MgCd3Te4 (P-43m) by r²SCAN+rVV10 shifted to the HSE06 gap -> direct absorption coefficient at 589 nm 2.1 per μm, ideal solar conversion efficiency of a 0.5 micron thick PV cell without phonon-assisted absorption 21.5 %
ordered In0.25Al0.75Sb (P-43m) by r²SCAN+rVV10 shifted to the HSE06 gap -> direct absorption coefficient at 589 nm 2.3 per μm, ideal solar conversion efficiency of a 0.5 micron thick PV cell without phonon-assisted absorption 20.4 %
RbSi (P-43n) by r²SCAN shifted to the HSE06 gap -> direct absorption coefficient at 589 nm 3.6 per μm, ideal solar conversion efficiency of a 0.5 micron thick PV cell without phonon-assisted absorption 23.7 %
Zr3Ni3As4 (zirconium nickel arsenide) (I-43d) by r²SCAN shifted to the HSE06 gap -> direct absorption coefficient at 589 nm 63 per μm, ideal solar conversion efficiency of a 0.5 micron thick PV cell without phonon-assisted absorption 27.0 %